First-principles data

SrCu2AlS4 [I-42m, No. 121] by r2SCAN -> DOS(E_F) 0.34 per eV per atom
CaPd6Au2 [P42/mnm, No. 136] by r2SCAN -> DOS(E_F) 0.77 per eV per atom
YAgAu3 [P21/m, No. 11] by r2SCAN -> DOS(E_F) 0.31 per eV per atom
Pd5Ga [C2/m] by r2SCAN -> DOS(E_F) 0.63 per eV per atom
Zr2MnRh [P4/mmm] by r2SCAN -> DOS(E_F) 0.92 per eV per atom
MgRuSi [Fmmm, No. 69] by r2SCAN -> DOS(E_F) 0.089 per eV per atom
Ba2Pd3AuIn4 [P-4m2, No. 115] by r2SCAN -> DOS(E_F) 0.53 per eV per atom
Sr6Ge5N2 [Pmmn] by r2SCAN -> DOS(E_F) 0.11 per eV per atom
TaMoIr6 [P4/mmm] by r2SCAN -> DOS(E_F) 0.48 per eV per atom
ZrCuZn2 [Cmcm] by r2SCAN -> DOS(E_F) 0.49 per eV per atom
PtCu2Au [Cmmm, No. 65] by r2SCAN -> DOS(E_F) 0.29 per eV per atom
ScMgSn3 [Pbcm] by r2SCAN -> DOS(E_F) 0.45 per eV per atom
Mg3ZnAl12 [P4/mmm, No. 123] by r2SCAN -> DOS(E_F) 0.36 per eV per atom
MgMnP [P4/nmm, No. 129] by r2SCAN -> DOS(E_F) 0.39 per eV per atom
BaPt4Zn9 [I4/mcm, No. 140] by r2SCAN -> DOS(E_F) 0.41 per eV per atom
ScHf3Pt4 [Pm, No. 6] by r2SCAN -> DOS(E_F) 0.74 per eV per atom